Simulation summary

## trigonal Ge2SbGaTe5 in P3m1
LDA results
unit cell volume (Z = 1): 240.4 Å³